DFT results

Compound & Space group & System & Theory & Result \\
\hline
Hf3TaC4 & #221 & - & MACE-MPA-0 (machine-learned potential) & compression modulus 309 GPa \\
film of orthorhombic SrHfO3(001) on orthorhombic Na2S5(110) & - & - & r²SCAN+rVV10 & work of separation per unit area 0.57 J/m^2; minimum interfacial distance 2.35 Å; interfacial dipole 0.65 eV \\
CdMgTe (Cd content 12.5%)/MgTe heterostructure, strained to CdTe (001) & - & - & HSE06 with spin–orbit coupling & ΔE_c (MgTe relative to Cd0.125Mg0.875Te) 0.197 eV; ΔE_v (Cd0.125Mg0.875Te relative to MgTe) 0.097 eV; calculated E_g(Cd0.125Mg0.875Te) 2.640 eV; calculated E_g(MgTe) 2.935 eV \\
Bi3YTe6 & #160 & - & HSE06+D3 & net spin moment 0.00 μ_B/atom \\
Bi2Ba3Se6 (010) surface & #12 & top layer Bi2Ba3Se6, then Bi2Ba3Se6, from the bulk band edges & r²SCAN+rVV10 & surface IP 4.73 eV \\
GaAlF6 & R-3 & F vacancy, in the growth that favours it most & r²SCAN with HSE06 band edges & E_form at the VBM (q = +1) -4.13 eV; E_form at the VBM (q = 0) 2.38 eV; E_form at the VBM (q = -1) 8.90 eV \\
ordered NaZnGe0.5Sn0.5 & #187 & - & SevenNet-l3i5 (machine-learned potential) & V/N 21.7 Å^3/atom \\
In3ZnAu4Ba2 & #115 & - & DFT (r2SCAN) & V/N 25.6 Å^3/atom \\
MnHf3P4 & #156 & - & DFT (r2SCAN) & average DOS within approximately ±0.2 eV of the Fermi level 0.349 states/eV per atom \\
CaSb2Te4 & #166 & - & r²SCAN+rVV10 & a-axis lattice thermal conductivity at 300 K (r2SCAN, phonon BTE) 2.68 W/m·K; r2SCAN lattice thermal conductivity κ_L in the b direction at 300 K from the phonon Boltzmann equation 2.68 W/m·K; phonon thermal conductivity along the c axis at 300 K from r2SCAN Boltzmann transport calculations 0.87 W/m·K; κ-weighted median phonon MFP (r2SCAN, BTE, 300 K) 18.6 nm; average lattice thermal conductivity κ_L at 300 K without isotope scattering (Boltzmann transport equation, r2SCAN) 2.09 W/m·K; four-phonon contribution to the total scattering rate of heat-carrying phonons at 300 K (BTE, r2SCAN) 10.4 % \\
Ga2Zn5Sr5 & #12 & - & DFT (r2SCAN) & C44 20.3 GPa; C55 10.9 GPa; C66 19.7 GPa; C15 -4.3 GPa; C25 -4.8 GPa; C35 6.5 GPa \\
ZnMg2BaGe & #107 & - & DFT (r2SCAN) & rigidity modulus 32.9 GPa; E-modulus 78.8 GPa; Poisson's ratio 0.20; ρ 4.27 g/cm^3; hydrostatic bulk modulus 43.5 GPa; universal anisotropy index A^U 0.17 \\
Al2Bi2BaO7 & #155 & uniaxial strain ∥ [0001]: -2% & hybrid DFT (HSE06) & calculated band gap 4.59 eV \\
PtLaGe2 & #71 & - & DFT (r2SCAN) & shortest Ge–Ge distance 2.46 Å; nearest-neighbour Pt–Ge distance 2.52 Å; nearest-neighbour La–Ge distance 3.09 Å \\
PuNaGe2Br8 & #10 & - & hybrid DFT (HSE06) & calculated band gap 2.72 eV \\
ordered BaMg1.5Cd0.5 & #194 & - & DFT (r2SCAN) & average Bader charge of Ba 0.95 e; average Bader charge of Mg 0.18 e; average Bader charge of Cd -2.43 e \\